Task: estimate the PBEsol result for the Ti-Al-Cu compound TiAlCu2 [P4mm, no. 99].
Answer: unit cell volume (4 atoms) 53.61 Å³

Task: estimate the EAM (force field) result for the Ni-Cu-Mg compound Ni2CuMg3 [P-3m1, no. 164].
Answer: unit cell volume 101.2 Å³ and number of atoms in the cell 6

Task: estimate the PET-MAD-S 1.6 (machine-learned potential) result for NaTl-type LiCd [Fd-3m, no. 227].
Answer: unit cell volume 296.6 Å³ and number of formula units Z 8

Q: What does r2SCAN+U give for BaCo2Sn4O11 [C2/c]?
A: The unit cell volume is 909.4 Å³, the number of atoms in the cell is 72 and the volume per atom is 12.63 Å³.

Task: estimate the PBE result for rock-salt strontium monoselenide [Fm-3m, no. 225].
Answer: unit cell volume 250.2 Å³ and number of formula units Z 4

Task: estimate the PET-OMAD-S (machine-learned potential) result for LiNbWO6 [P-421m].
Answer: unit cell volume (Z = 2) 203.9 Å³

Q: What does MACE-MPA-0 (machine-learned potential) give for Sc2Ru2Al [Immm]?
A: The unit cell volume (Z = 2) is 176.0 Å³.

Task: estimate the r2SCAN result for the Pt-Pd-Co-Ni compound Pt5PdCo2Ni4 [Imm2, no. 44] (remark: doubtful: the run may have ended in a false, metastable or unconverged electronic or spin state).
Answer: unit cell volume 316.3 Å³ and number of formula units Z 2

Task: estimate the PET-OMAD-S (machine-learned potential) result for the Ag-In compound Ag13In2 [P-1, no. 2].
Answer: unit cell volume (Z = 1) 258.3 Å³

Task: estimate the HSE06 result for the Mo-Zn compound MoZn5 [Cmmm, no. 65].
Answer: unit cell volume 173.4 Å³ and number of formula units Z 2

Q: What does PBEsol give for GeSiO4 [Pmmm, no. 47]?
A: The unit cell volume is 103.8 Å³, the number of formula units Z is 2 and the volume per atom is 8.646 Å³.

Task: estimate the r2SCAN result for Pd6SiAs2 [P-62m].
Answer: unit cell volume 135.4 Å³, number of formula units Z 1 and volume per atom 15.04 Å³

Q: What does r2SCAN give for Sc4Te3Se [Cmmm]?
A: The unit cell volume is 389.3 Å³ and the number of formula units Z is 2.

Q: What does r2SCAN give for AlSb [F-43m]?
A: The unit cell volume (8 atoms) is 235.7 Å³.

Task: estimate the r2SCAN result for LuSF [Cmcm, no. 63].
Answer: unit cell volume (12 atoms) 191.9 Å³

Q: What does PBEsol+D3(BJ) give for Ba2ZnSeO6 [Fm-3m, no. 225]?
A: The unit cell volume is 492.6 Å³, the number of formula units Z is 4 and the volume per atom is 12.32 Å³.

Q: What does AM05 give for CsO2F2 [C2/m, no. 12]?
A: The unit cell volume is 262.0 Å³ and the number of formula units Z is 2.

Q: What does mBEEF give for Fr3CsBrCl3 [Amm2, no. 38]?
A: The unit cell volume (Z = 2) is 758.8 Å³.

Q: What does rSCAN give for B1 aluminium nitride?
A: The unit cell volume (8 atoms) is 65.80 Å³.

Q: What does PBEsol give for SiSnO4 [P-4m2, no. 115]?
A: The unit cell volume is 63.45 Å³ and the number of formula units Z is 1.

Q: What does r2SCAN give for the In-Sn compound In2Sn [Fm-3m, no. 225]?
A: The unit cell volume is 369.3 Å³ and the number of formula units Z is 4.

Q: What does r2SCAN+D3(BJ) give for H2AlCl5 [P1, no. 1]?
A: The unit cell volume (Z = 1) is 184.6 Å³.

Q: What does LDA give for the Ti-Re compound TiRe [Cmmm, no. 65]?
A: The unit cell volume (Z = 2) is 57.97 Å³.

Task: estimate the HSE06 result for B2SeS [Cm, no. 8].
Answer: unit cell volume 431.0 Å³ and number of formula units Z 6